First-principles data

Calculations on BaYbSi$_{4}$N$_{7}$ (P6$_{3}$mc) (at 300 K) with DFT (r2SCAN) yield a frequency below which heat is carried in 100 nm grains (50%) of 86 cm-1 and a frequency below which heat is carried in 100 nm grains (90%) of 362 cm-1.
Calculations on Zr$_{3}$Pd$_{2}$In$_{3}$ (P-62m) with DFT (r2SCAN) yield a mean Bader basin volume (Zr) of 15.4 Å³, a mean Bader basin volume (Pd) of 22.4 Å³ and a mean Bader basin volume (In) of 24.3 Å³.
With r2SCAN+D4, we obtain for InB$_{4}$P$_{3}$As$_{2}$ (Imm2) a formation energy of -0.1 eV per atom.
With DFT (PBEsol), we obtain for MAX-phase Cr$_{2}$AlC a shear modulus of 147 GPa and a Young's modulus of 355 GPa. In experiments on it, the shear modulus is 116 GPa (211 MAX phase) and the Young's modulus is 299 GPa (polycrystal, sintered, density 4.95 g/cm3, parallel to compaction direction).
Calculations on CsLiSbCl6 (P312) with r2SCAN+rVV10 yield a highest NQR line (Cl) of 17.0 MHz.
With r2SCAN+rVV10, we obtain for Cs2RbK3Br6 (C2/m) a hole mass (at 5° from a) of 3.4 m_e, a hole mass (along b) of 3.8 m_e and a hole mass (at 5° from the normal to the ab plane) of 3.8 m_e.
With AK13, we obtain for Ag2ZnSnS4 (I-42m) a calculated band gap of 1.3 eV.
With DFT (r2SCAN), we obtain for Ca$_{2}$RhO$_{5}$ (Pna2$_{1}$) a formation energy of -1.9 eV per atom.
Calculations on Ca$_{3}$Cu$_{7}$Al$_{2}$ (R-3m) with DFT (r2SCAN) (remark: metallic, and in good metals electrons carry most of the heat) yield a bulk over shear modulus of 2.63, a longitudinal sound speed of 4.83 km/s, a transverse sound speed of 2.43 km/s, a mean sound speed of 2.72 km/s, a Debye temperature of 318 K and a minimum lattice thermal conductivity of 0.83 W/(m K).
Calculations on SrAu$_{2}$ (Imma) with DFT (r2SCAN) (remark: without LO-TO splitting) yield a highest zone-center phonon frequency of 140 cm⁻¹.
With r2SCAN with spin–orbit coupling, we obtain for AsBr₂IZn₃ (Pm) a valence spin splitting of 5 meV, a valence spin splitting coefficient α of 0.34 eV Å, a conduction spin splitting of 0.00 meV and a conduction spin splitting coefficient α of 0.16 eV Å.
Calculations on electron transport in NaZn$_{2}$(HPO$_{4}$)(PO$_{4}$) (P-1) with HSE06 with spin–orbit coupling yield a Seebeck coefficient at 600 K (doping 1e+18 per cm³) of -497 μV/K, a Seebeck coefficient at 600 K (doping 1e+19 per cm³) of -301 μV/K and a Seebeck coefficient at 600 K (doping 1e+20 per cm³) of -127 μV/K.
Calculations on an O interstitial in Ba$_{3}$As$_{2}$P$_{4}$O$_{16}$ (C2/c) with DD-RSH-CAM (remark: further charges may be stable) yield a transition level above valence band (0/-2) of 4.61 eV and a transition level below conduction band (0/-2) of 3.78 eV.
With r2SCAN+rVV10, we obtain for La$_{4}$GaAsSe$_{2}$ (P2/m) a band centre from the Fermi level (filled shells, Ga 4p) of -0.58 eV, an electrons per atom (filled shells, As 4s) of 1.5, a band centre from the Fermi level (filled shells, As 4s) of -10.24 eV, an electrons per atom (filled shells, As 4p) of 3.8, a band centre from the Fermi level (filled shells, As 4p) of -2.25 eV and an electrons per atom (filled shells, Se 4p) of 4.5.
Calculations on TaNb$_{5}$C$_{3}$Te$_{6}$ (Cm) (on the lattice of TaNb5C3Se6) with HSE06+D3(BJ) yield a density of states within about 0.4 eV of the Fermi level of 0.214 states/eV per atom.
With r2SCAN+rVV10, we obtain for BiCrSe$_{3}$ (P2$_{1}$/m) (at 600 K) a median speed (heat carriers along the best direction) of 1.5 km/s and a median lifetime (heat carriers along the best direction) of 14 ps.
With HSE06 with spin–orbit coupling, we obtain for holes in Be4TeO7 (F-43m) a Seebeck coefficient at 600 K (doping 1e+18 per cm³) of 813 μV/K, a Seebeck coefficient at 600 K (doping 1e+19 per cm³) of 614 μV/K, a Seebeck coefficient at 600 K (doping 1e+20 per cm³) of 416 μV/K and a Seebeck coefficient at 600 K (doping 1e+21 per cm³) of 222 μV/K.
With r2SCAN+rVV10, we obtain for CdBiSb (P1) an elastic constant (C44) of 10.9 GPa, an elastic constant (C66) of 2.0 GPa, an elastic constant (C16) of -0.2 GPa and an elastic constant (C24) of -1.3 GPa.
Calculations on ZnAsS$_{3}$ (C2/m) with HSE06+D3(BJ) yield a formation energy of -0.4 eV per atom.
Calculations on RbClF$_{6}$ (R-3m) with HSE06+BSE yield a binding energy of the lowest direct exciton of 2.895 eV and an energy of the lowest bright exciton of 2.464 eV.
Calculations on ScTeCl (Pmmn) with r2SCAN+rVV10 yield a nearest neighbours (Sc–Cl) of 2.52 Å and a nearest neighbours (Sc–Te) of 2.90 Å.
Calculations on TiW(PO$_{4}$)$_{3}$ (R3c) with r2SCAN+U yield a mean spins with what they induce (W) of 1 μB.
Calculations on the (21-30) surface plane of NF$_{3}$ (P6$_{3}$mc) with r2SCAN+rVV10 yield a surface energy of 0.1 J/m².
Calculations on MoBr$_{3}$ (Pmmn) with BLYP (remark: it relaxed far from the starting structure) yield a formation energy of -0.7 eV per atom. In experiments on MoBr3 (phase not stated), the formation enthalpy is -284 kJ/mol, or -0.736 eV/atom (298 K).
With hybrid DFT (HSE06), we obtain for Mn$_{2}$Ga$_{4}$O$_{9}$ (C2/c) a calculated least direct gap of 2.86 eV.
With r2SCAN+rVV10, we obtain for LiSbTe$_{2}$ (R-3m) (elements: metals) an energy of the cheapest swap of two unlike atoms of 0.34 eV.
Calculations on a Bi substitutional on Ge in Ni$_{5}$GeSi (P4/mmm) (1 in 4) with AM05 yield a density of states within about 0.4 eV of the Fermi level of 0.411 states/eV per atom.
With DFT (r2SCAN), we obtain for Ca$_{3}$Au$_{8}$Si$_{3}$ (C2/m) an interband ε2 (3 eV) of 9.6 and an interband ε2 (5 eV) of 5.9.
With hybrid DFT (HSE06), we obtain for Cs3Bi (Fm-3m) a calculated least direct gap of 1.40 eV, a calculated band gap with spin-orbit coupling of 0.54 eV and a calculated least direct gap with spin-orbit coupling of 0.97 eV. As measured, Cs3Bi (Fm-3m) has a band gap of 0.55 eV (β).
With r2SCAN+rVV10, we obtain for a cubic rubidium hexachloroplatinate (111)/hexagonal molybdenum diselenide (0001) junction a work of separation of 0.307 J/m², a shortest distance across of 3.73 Å and an interface dipole of -0.139 eV.
With r2SCAN+rVV10, we obtain for Na$_{2}$SnBr$_{5}$ (Cmcm) a mean Bader basin volume (Na) of 9.8 Å³, a mean Bader basin volume (Sn) of 18.8 Å³ and a mean Bader basin volume (Br) of 41.4 Å³.
Calculations on YMg$_{4}$Au$_{2}$ (P4$_{2}$/mnm) with DFT (r2SCAN) yield a field gradient Vzz (Y) of 6.64 ×10²¹ V/m², a field gradient's asymmetry (Y) of 0.05, a field gradient Vzz (Mg) of -1.06 ×10²¹ V/m², a field gradient's asymmetry (Mg) of 0.86, a quadrupole coupling size (Mg) of 5.11 MHz and a highest NQR line (Mg) of 1.38 MHz.